DFT results

Crystal, Space group, Functional, K0 [GPa]
La8RuRh5, "I-4, tetragonal", DFT (r2SCAN), 61
Sr2IrO5, "Pnma, orthorhombic", DFT (r2SCAN), 100
half-Heusler VCoSn, "F-43m, cubic", DFT (r2SCAN), 163
SrScPd2Al, "I-4m2, tetragonal", DFT (r2SCAN), 74
VNi5, "P-62m, hexagonal", MACE-MPA-0 (machine-learned potential), 218
Rb3ScSb2Te6, C2/m, r2SCAN+rVV10, 32
Hf3Ge3N8, "R-3m, rhombohedral", DFT (PBEsol), 213
Ba6Au3As2P, "Immm, orthorhombic", DFT (PBEsol), 42
La3CuAg2, "P4/mmm, tetragonal", DFT (r2SCAN), 54
SrPdPt2O6, Cmmm, DFT (r2SCAN), 194
ordered Si0.5Ge0.25Sn0.25, "P-4m2, tetragonal", DFT (PBEsol), 69
Y3HfZr2N6, "C2/m, monoclinic", DFT (r2SCAN), 218